compound  symmetry  case  method  remark  result  observed
tetragonal Mo2Ca2SrBa3O12  P-4m2, #115  -  r²SCAN  -  r²SCAN energy gap without spin-orbit interaction 2.48 eV  -
monoclinic C12H8N2O6S  P21, #4  -  r²SCAN+rVV10  -  number of electrons in occupied 2p states per N atom 1.8; N 2p-band center vs. VBM (occupied states) -7.54 eV; number of electrons in occupied 3p states per S atom 1.7; S 3p-band center vs. VBM (occupied states) -6.68 eV  -
K2YO6I  Fm-3m  +3% biaxial strain in the (001) plane  r²SCAN+rVV10  -  cell volume per atom 14.4 Å³ per atom  -
trigonal Mn6C2N  P-31m, #162  -  r²SCAN  -  shear modulus 94.4 GPa; modulus of elasticity in tension 240 GPa; Poisson ratio (ν) 0.27; D_calc 6.64 g/cm³; bulk modulus of elasticity 176 GPa; universal anisotropic index 0.05  -
trigonal CsAlS2O8  P-3m1, #164  CB electrons  r²SCAN + SOC  -  thermopower S with 1e+18 carriers/cm³ at 300 K -408 μV/K; thermopower S with 1e+19 carriers/cm³ at 300 K -217 μV/K; thermopower S with 1e+20 carriers/cm³ at 300 K -71 μV/K  -
orthorhombic MoNa3O3N  Pmn21, #31  -  r²SCAN + SOC  -  r2SCAN gap with SOC 4.16 eV  -
monoclinic Sn5TeSe5  C2/m, #12  tin-119 Mössbauer spectra  r²SCAN+rVV10  -  mean IS (vs. CaSnO3 or SnO2) 3.19 mm/s  -
monoclinic ZnCu2SiTeS3  Cm, #8  T = 600 K  r²SCAN  -  lattice thermal conductivity (k_L) 2.6 W/(m·K); phonon thermal conductivity of the isotopically pure crystal 2.6 W/(m·K); κ_ph with boundary scattering for 100 nm grains 1.5 W/(m·K); lattice thermal diffusivity 1.3 mm²/s; volumetric heat capacity at constant volume 2.03 MJ/(m³ K); anharmonic phonon linewidth as a percentage of phonon frequency (weighted by heat capacity) 6.9  -
monoclinic CuNiY2  P21/m, #11  -  r²SCAN  -  number of electrons in occupied 4d states per Y atom 2.2; yttrium 4d band centre (filled states only, Fermi level at zero) -1.92 eV; number of electrons in occupied 3d states per Ni atom 8.9; nickel 3d band centre (filled states only, Fermi level at zero) -1.78 eV; number of electrons in occupied 3d states per Cu atom 9.7; copper 3d band centre (filled states only, Fermi level at zero) -3.46 eV  -
monoclinic Mo2CaO7  P21, #4  -  r²SCAN  signs depend on the cell's orientation  electro-optic coefficient r32 -0.37 pm/V; electro-optic coefficient r52 -0.04 pm/V  -
BaTi0.75Ge0.25O3/PbSn0.5Ti0.5O3 interface, strained to PbSn0.5Ti0.5O3 (001)  -  -  a dielectric-dependent hybrid + SOC  -  valence band offset ΔE_v (positive if lower in PbSn0.5Ti0.5O3) -0.657 eV; calculated bandgap of BaTi0.75Ge0.25O3 3.292 eV; calculated bandgap of PbSn0.5Ti0.5O3 3.298 eV  -
melt-quenched amorphous Si0.93Al0.07OxNy (N/(N+O) = 0.91)  -  -  r²SCAN+rVV10  a learned potential made the glass  Cahill-Pohl minimum thermal conductivity at 300 K 1.6 W/(m·K); high-temperature minimum thermal conductivity (Cahill model) 2.4 W/(m·K); longitudinal acoustic velocity 9.98 km/s; shear wave speed 5.73 km/s  -
tetragonal AlGaPbO4  P4/nbm, #125  -  GGA-PBEsol  -  lowest optical phonon frequency at Γ (imaginary shown as negative) -47.59 1/cm; average high-frequency dielectric constant 4.306; n_avg (long-wavelength limit, mean over directions) 2.075; n_e − n_o -0.149  -
hexagonal Ga3MnY3Ge2  P-62m, #189  -  r²SCAN  -  cell volume per atom 19.8 Å³ per atom  -
tetragonal SnGa2MgN4(110) slab  I-42m, #121  -  r²SCAN  -  γ_surf 1.87 J/m2  -
orthorhombic IrSnK3Cl8  Pmn21, #31  -  HSE06  -  calculated E_gap 3.07 eV  -
tetragonal InPt5Sb  P4/mmm, #123  -  r²SCAN  -  density of electronic states at ε_F 0.18 per eV per atom  -
triclinic Nb2BaF12  P1, #1  -  r²SCAN  signs depend on the cell's orientation  electro-optic coefficient r22 2.83 pm/V; electro-optic coefficient r12 -2.22 pm/V; electro-optic coefficient r61 -1.97 pm/V; electro-optic coefficient r53 -0.83 pm/V; electro-optic coefficient r42 -0.82 pm/V; electro-optic coefficient r51 -0.73 pm/V  -
tetragonal PdRuSc6  I4/mmm, #139  -  r²SCAN  -  magnetic Curie temperature 280 K; magnon bandwidth 558 meV  -
rhombohedral Cu3LiRb2F12  R-3m, #166  -  r²SCAN  -  hull distance 4 meV per atom; cohesive energy of the solid 3.60 eV atom⁻¹; D_calc 3.94 g/cm³  -
tetragonal ScLaGe  P4/nmm, #129  -  r²SCAN  -  magnitude of the Sc quadrupole coupling constant 2.00 MHz; highest zero-field quadrupole resonance frequency of the Sc nuclei 0.429 MHz; V_zz(Ge) 0.97 ×10²¹ V/m²; Ge-site field-gradient asymmetry parameter 0.00; magnitude of the Ge quadrupole coupling constant 4.61 MHz; highest zero-field quadrupole resonance frequency of the Ge nuclei 0.768 MHz  -
orthorhombic Ga2AgSr2  Amm2, #38  -  r²SCAN  -  avg. Bader charge (Sr) 1.31 e; avg. Bader charge (Ag) -0.81 e; avg. Bader charge (Ga) -0.90 e  -
monoclinic SnIn3Ba2  Cm, #8  in the unit cell of Sr2In3Sn  GGA-PBEsol  -  DOS within ~0.2 eV of E_F 0.468 states/eV per atom; intraband plasma frequency ω_p (isotropic average) 2.543 eV; direction-averaged ρλ 33.58 10⁻¹⁶ Ω m²  -
monoclinic SnPd6Ca2  C2/m, #12  -  r²SCAN  -  density of electronic states at ε_F 0.28 per eV per atom  -
tetragonal Bi2MgY  P4/nmm, #129  -  r²SCAN+rVV10  -  logarithmic volume derivative of the magnetic moment -0.20; bulk modulus of elasticity 52.5 GPa  -
Fm-3m Ag(110) on I4/mcm TlInSe2(100), fit 4  -  -  r²SCAN+rVV10  this method failed a lab check: work of separation  separation work 0.723 J/m2  -
monoclinic V2Eu2O7  C2/m, #12  -  r²SCAN  -  avg. Bader charge (Eu) 1.85 e; avg. Bader charge (V) 2.22 e; avg. Bader charge (O) -1.16 e  -
NiGa on α-Ga2O3(0001)  -  -  r²SCAN  -  interface energy E_int 0.93 J/m2  -
Fm-3m Mg2Ge(110) on P42/mnm SnO2(110)  -  -  r²SCAN+rVV10  -  separation work 1.59 J/m2; smallest cross-interface atomic separation 1.99 Å; interface dipole potential step ΔV -1.50 eV  -
monoclinic As2S5  C2/c, #15  -  r²SCAN and r²SCAN+rVV10  -  ε_inf 6.89; ionic dielectric constant 2.37; n 2.62; n_max − n_min 0.948; reflectivity below the band gap 0.201; electronic polarizability 27.8 Å³ per formula unit  As2S5 (amorphous): refractive index = 2.2 (at 633 nm)
rhombohedral LaSrPSe  R3m, #160  -  mTASK  -  m_e* 0.43 mₑ  -
monoclinic Au4MnHf  C2/m, #12  strained +3% in shear between [010] and [100]  GGA-PBEsol  without LO-TO splitting  maximum zone-center phonon frequency (no LO-TO splitting) 195 1/cm  -